Computed values

compound; space group; theory; unit cell volume [Å³]; number of atoms in the cell
Ag₂MgGeTe₄; #82; r2SCAN+rVV10; 502.2; 16